Simulation summary

crystal & symmetry & theory & remark & result \\
\hline
TaNO2F6 & C2/m & SevenNet-l3i5+D3(BJ) (machine-learned potential) & doubtful: it relaxed to a cell whose proportions differ from the given one's by over 8% & conventional cell volume 307.4 Å³; number of formula units Z 2 \\
Cs2NaAlBrF5 & I4mm & r2SCAN & - & volume of the conventional unit cell 410.4 Å³; number of atoms in the cell 20 \\
BaCa3Zn2N2Sb2 & Pm & PBEsol & - & unit cell volume 229.0 Å³; number of formula units Z 1 \\
Lu-Ga compound LuGa2 & Imma & r2SCAN & - & unit cell volume (12 atoms) 227.4 Å³ \\
Nb-Ru compound NbRu5 & P-62m & LAK & - & unit-cell volume (6 atoms) 89.37 Å³; volume per atom 14.89 Å³ \\
Sr3MnGe2O9 & P-3m1 & r2SCAN & - & volume of the conventional unit cell 164.8 Å³; number of atoms in the cell 15 \\
gadolinium aluminum oxide (Gd3AlO6) & Cmc21 & PBE+U & - & volume of the unit cell (Z = 4) 560.0 Å³; volume per atom 14.00 Å³ \\
silver mercury gallium telluride (AgHg2GaTe4) & I-42m & HSE06 & - & unit cell volume (16 atoms) 529.3 Å³ \\
KAg3TiSe4 & P-43m & PBEsol & - & unit cell volume (9 atoms) 249.8 Å³ \\
La3As2Te & Immm & PBEsol & - & cell volume V 358.3 Å³; number of formula units Z 2 \\
K2MgH3F & Immm & r2SCAN & - & unit-cell volume 217.2 Å³; number of atoms in the cell 14 \\
Hf-Ta-Ir compound HfTaIr6 & Fm-3m & PBEsol & - & unit cell volume (32 atoms) 475.2 Å³; volume per atom 14.85 Å³ \\
YWF6 & Fm-3m & PBEsol & - & conventional cell volume 588.7 Å³; number of atoms in the cell 32 \\
hafnium titanium nitride (HfTi2N3) & P2/m & MACE-MPA-0 (machine-learned potential) & - & cell volume V 124.4 Å³; number of formula units Z 2 \\
RbAu2Br7 & C2 & r²SCAN+rVV10 & - & unit cell volume 654.4 Å³; number of atoms in the cell 20 \\
MgTe & Cmcm & HSE06+D3 & - & unit-cell volume 270.6 Å³; number of formula units Z 4; volume per atom 33.83 Å³ \\